Simulation summary

formula, space group, functional, density [g/cm³], mean distance to the nearest neighbour [Å], lattice constant a [Å], lattice constant b [Å], lattice constant c [Å], β of the conventional cell [°]
monoclinic ordered SnSe0.25S0.75, Cm, r2SCAN+rVV10, 5.404, 2.652, 8.674, 8.087, 6.193, 113.1